{"formula": "β-Si3N4", "sg": "P63/m", "xc": "r²SCAN+D4", "volume of the unit cell [Å³]": 144.7, "number of formula units Z": 2, "volume per atom [Å³]": 10.33}
{"formula": "Mg₂Cd₂HgSeTe₄", "sg": "C2, No. 5", "xc": "PBEsol+D3", "unit cell volume [Å³]": 637.0, "number of formula units Z": 2}
{"formula": "SnGe", "sg": "Fmmm", "xc": "DFT-PBEsol", "unit cell volume [Å³]": 363.8, "number of formula units Z": 8}
{"formula": "ScCrW₄", "sg": "Cm, No. 8", "xc": "HSE12", "cell volume V (12 atoms) [Å³]": 189.0}